Computed values

At the r2SCAN+U level, Cs3Pu(PO4)2 [C2/m] shows a size of the spin moment per plutonium atom with spin-orbit interaction included of 4.29 μ_B and a net spin moment μS from a spin-orbit calculation of 4.85 μB per formula unit.